Task: estimate the DFT (r2SCAN) result for vlodavetsite (Ca2Al(SO4)2ClF2·4H2O).
Answer: constant-volume heat capacity (Cv, 50 K) 78 J/(mol K), constant-volume heat capacity (Cv, 100 K) 182 J/(mol K), constant-volume heat capacity (Cv, 200 K) 316 J/(mol K), constant-volume heat capacity (Cv, 298 K) 406 J/(mol K), constant-volume heat capacity (Cv, 600 K) 538 J/(mol K) and constant-volume heat capacity (Cv, 1000 K) 602 J/(mol K)

Q: What does DFT (r2SCAN) give for TiAgSn [P63/mmc, no. 194]?
A: The energy above the convex hull is 169 meV atom⁻¹, the atomization energy per atom is 3.68 eV atom⁻¹, the Fermi-level density of states is 0.45 per eV per atom, the band-structure Sommerfeld coefficient γ_band is 3.21 mJ/(mol K²), the crystal density is 7.98 g/cm³ and the heat of formation with spin-orbit effects included is -0.077 eV atom⁻¹.